When CsCu₂I₃ (space group No. 63) is calculated with HSE06, the calculated minimum direct energy gap is 3.24 eV and the calculated SOC-corrected band gap is 3.11 eV.
When Tl₂GeBr₂F₂ (space group No. 139) is calculated with r²SCAN, the calculated minimum direct energy gap is 2.83 eV and the calculated SOC-corrected band gap is 2.50 eV.